First-principles data

Compound  Space group  Case  Method  Remark  Result
GdVO4  P4/nbm  uniaxial strain ε = -3% along [110]  HISS  -  maximum spin magnetic moment on a single atom 6.949 μ_B; E_strained − E_unstrained 5.482 meV/atom; applied uniaxial stress (σ > 0 for tension) -4.934 GPa
YFeB2O6  R-3  -  mTASK  not the ground state  maximum spin magnetic moment on a single atom 4.354 μ_B